DFT results

Crystal  Space group  Functional  Result
ReSeTe  P3m1  r²SCAN+rVV10  cell volume (Z = 1) 66.99 Å³
rubidium plutonium iridium oxide RbPuIrO6  C2/m  r²SCAN+U  unit cell volume (Z = 4) 600.5 Å³
Zn4SnSeTe4  Cm  PET-OMAD-S (machine-learned potential)  volume of the conventional unit cell 523.0 Å³; number of atoms in the cell 20
Ca-Pd-Au compound Ca5PdAu4  P4/mmm  DFT (r2SCAN)  volume of the conventional unit cell (10 atoms) 230.7 Å³
Pt-Cu-Zn compound Pt3Cu2Zn3  Immm  SevenNet-l3i5 (machine-learned potential)  volume of the conventional unit cell 224.1 Å³; number of formula units Z 2
potassium neptunium chloride K3NpCl6  R-3  r²SCAN+rVV10  conventional cell volume (hexagonal axes) 1007 Å³; number of formula units Z 3; volume per atom 33.57 Å³
V2O3F  Cmcm  r²SCAN+U  unit cell volume (24 atoms) 259.4 Å³; volume per atom 10.81 Å³
C2Ge5Si5  P3m1  PET-OMat-S (machine-learned potential)  volume of the unit cell 220.3 Å³; number of formula units Z 1
Nb-W-Mo compound NbW2Mo2  Fmm2  MACE-MPA-0 (machine-learned potential)  cell volume V (20 atoms) 326.3 Å³
AuZn2Pd  P4/mmm  DFT (PBEsol)  cell volume V 58.09 Å³; number of atoms in the cell 4
Ge2BiSbTe5  R3m  rev-vdW-DF2  conventional cell volume (hexagonal axes, Z = 3) 844.6 Å³
OsNF3  Cmcm  r²SCAN+rVV10  conventional cell volume 234.0 Å³; number of atoms in the cell 20; volume per atom 11.70 Å³
tungsten molybdenum sulfide WMoS8  P-1  r²SCAN+D4  cell volume 902.8 Å³; number of formula units Z 4
hcp Os  -  DFT (PBEsol)  cell volume V 27.81 Å³; number of atoms in the cell 2
ZnSiN2  R3m  DFT (PBE)  volume of the unit cell (hexagonal axes, 12 atoms) 129.4 Å³
HgKr3  P63/mmc  r²SCAN+rVV10  volume of the conventional unit cell 338.3 Å³; number of atoms in the cell 8; volume per atom 42.29 Å³